First-principles data

compound; symmetry; case; theory; remark; result
cubic PdAu7; Fm-3m; -; r²SCAN; -; "interband ε2 (0.5 eV) 139; interband ε2 (0.75 eV) 30; interband ε2 (1 eV) 14; interband ε2 (1.25 eV) 14; interband ε2 (1.5 eV) 12; interband ε2 (2 eV) 8.8"
cubic Ti3CoAl2C; Fd-3m; -; r²SCAN; -; bulk modulus 176 GPa
Y3AsTe2; P-3m1; +0.75% biaxial strain in the (0001) plane; HSE; without LO-TO splitting; highest zone-center phonon 208 cm⁻¹
I4_1md niobium phosphide (001) on top of Fm-3m neodymium monosulfide (100), lattice match 2; -; -; r2SCAN+rVV10; -; shortest distance across 2.56 Å
Li3PtGe3; P-4m2; -; linear response in PBEsol; -; electron-phonon coupling λ 0.33
monoclinic HfTi3N5; C2/m; -; r2SCAN+DMFT at 600 K with no U on the anions; -; "weight of the conductivity under 0.5 eV by DMFT, as a share of the bands' 94 %; daylight transmittance of a metal's 10 nm film by DMFT 58 %; solar absorptance of a flat surface by DMFT 67 %; absorption coefficient at 5000 nm by DMFT 25.0 per μm; reflectance at 5000 nm by DMFT 80 %; paramagnet's gap in DMFT's optics 0.0 eV"
tetragonal SrCaMg2Bi4; I4mm; -; r2SCAN+rVV10; -; "mean Bader basin volume (Sr) 21.3 Å³; mean Bader basin volume (Ca) 16.1 Å³; mean Bader basin volume (Mg) 7.9 Å³; mean Bader basin volume (Bi) 47.6 Å³"
Sr2Cu; -; slab cut parallel to the (110) plane, about 8 Å thick; HSE; -; computed band gap 0.00 eV
hexagonal Hf5GaSn3; P6_3/mcm; -; r²SCAN; -; states at Fermi level with spin-orbit coupling 0.52 per eV per atom
tetragonal TmAgS2; I4_1md; -; r²SCAN; -; "electronic permittivity 6.85; refractive index 2.62; birefringence 0.130; reflectance below the gap 0.200; electronic polarisability 13.4 Å³ per formula unit"
tetragonal La2MgCoSn; P4/mmm; -; r²SCAN; -; "permittivity at 633 nm (ε1) 0.37; permittivity at 633 nm (ε2) 14"
triclinic CaBr4; P-1; -; GGA-PBEsol; -; "mean electronic relative permittivity 5.063; long-wavelength refractive index (mean over directions) 2.250"
tetragonal MgHgS2; I-42d; -; r²SCAN; -; "gap slope with pressure 50.0 meV/GPa; computed gap slope with log volume -2.95 eV; computed least direct gap slope with log volume -2.95 eV; hydrostatic bulk modulus 58.9 GPa"
trigonal AgTlGeF6; P312; -3% biaxial strain in the (0001) plane; r²SCAN; -; "lowest optical phonon at the zone centre (negative if imaginary) -49.26 cm⁻¹; mean electronic relative permittivity 2.350; long-wavelength refractive index (mean over directions) 1.533; birefringence (extraordinary less ordinary index) -0.011"
MgHgSe2; I-42d; -; r2SCAN+rVV10; -; "computed least direct gap 1.21 eV; computed band gap with spin-orbit coupling 1.12 eV"
YCuSe2; C2/m; Br on Se's site, site 4i at 0.38 0 0.71, in the growth that favours it most; r2SCAN with HSE06 band edges; -; "formation energy with Fermi level at valence band top (charge +1) 0.10 eV; formation energy with Fermi level at valence band top (charge 0) 2.01 eV"